{"compound": "HgTl2Cl2", "space_group": "I4/mmm, No. 139", "method": "HSE06", "calculated bandgap energy [eV]": 2.99}
{"compound": "Fe11Si5", "space_group": "Pm-3m", "method": "r2SCAN-L", "density of states N(E) averaged over approximately E_F ± 0.4 eV [states/eV per atom]": 0.851, "DOS spin polarization near E_F [%]": 19.12, "highest spin moment of any atom [μB]": 2.619}
{"compound": "Sr2Zn2Sb2O", "space_group": "P63/mmc", "method": "r²SCAN", "frequency of the strongest IR mode [cm-1]": 497, "intensity of the strongest infrared line [km/mol]": 1524, "infrared intensity sum [km/mol]": 3376, "wavenumber of the highest-lying longitudinal polar phonon [cm-1]": 560}
{"compound": "(001)-oriented Sc4Rh3Sn surface", "space_group": "P4/mmm, No. 123", "method": "RPBE", "non-dissociative N2 adsorption energy with the RPBE functional [eV]": -2.55}